{"formula": "Ti3InN (titanium indium nitride)", "sg": "Cmcm", "xc": "r²SCAN", "maximum ρλ over the transport axes [×10⁻¹⁶ Ω m²]": 27.2}
{"formula": "Mg-Ni-Sn compound Mg8NiSn2", "sg": "Immm", "xc": "r²SCAN", "maximum ρλ over the transport axes [×10⁻¹⁶ Ω m²]": 26.6}